Calculated properties

## RbNTeO3F4 [P-1], (010) surface, ending in F over F and O
r2SCAN results
F surface-atom displacement along the outward normal, referenced to the slab center: -0.08 angstrom

## Co$_{4}$Ga(110) surface [#87], top layer a half-occupied layer of Ga, then Co
r2SCAN results
Ga surface-atom displacement along the outward normal, referenced to the slab center: -0.12 angstrom

## Pt$_{3}$In$_{2}$(10$\bar{1}$0) surface [#194], top layer Pt$_{2}$In$_{3}$, then 4 Pt
r2SCAN results
Pt surface-atom displacement along the outward normal, referenced to the slab center: -0.18 angstrom
In surface-atom displacement along the outward normal, referenced to the slab center: -0.08 angstrom

## cubic GaAs(110) surface, top layer GaAs, then GaAs
r2SCAN results
Ga surface-atom displacement along the outward normal, referenced to the slab center: -0.45 angstrom
As surface-atom displacement along the outward normal, referenced to the slab center: 0.23 angstrom